Simulation summary

formula; space group; system; functional; remark; total magnetization of the cell [Bohr magnetons]
rhombohedral Al5As3In2P4; No. 160; Va(As)⁰ (site 1 of 3), supercell of 42 atoms; HSE06; doubtful; 1